formula	symmetry	theory	conventional cell volume [Å³]	number of formula units Z
tetragonal Pd3VTi4	P4/mmm	HSE06	122.1	1